Lu2S3 (Pnma, no. 62); rev-vdW-DF2; median photon energy hν for optical transitions: 5.240 eV